Calculated properties

With r2SCAN, we obtain for O₆SbSrTe (P3̄1c) a computed energy gap of 0.2 eV.
Calculations on a cubic GeTe(100)/tetragonal SnO₂(100) junction with r²SCAN+rVV10 with HSE06 band edges yield a ΔEv (GeTe relative to SnO₂) of 3.79 eV and a ΔEc (GeTe relative to SnO₂) of 1.21 eV.
Calculations on Pt₂RuY₅ (Pbam) with r2SCAN yield an unscreened intraband plasma energy of 2.10 eV, a lowest unscreened intraband plasma energy over electric-field directions of 1.77 eV, a position of the lowest plasmon resonance of 12.44 eV, a plasmonic quality factor −ε1/ε2 at 633 nm of 0.01, an absorptance averaged over the solar spectrum in the opaque limit of 45 % and a fraction of daylight transmitted by a 10-nm-thick film of 30 %.
Calculations on SeTeTi (P2₁/m) with r²SCAN+rVV10 yield a reflectance dip wavelength of 530 nm and a reflectivity at the dip of 30 %.